Computed values

formula; symmetry; system; theory; lowest zone-center optical phonon frequency (negative if imaginary) [cm⁻¹]
AsCsHK; P3m1; at the lattice parameters of CsKPH; MACE-MPA-0 (machine-learned potential); 40.48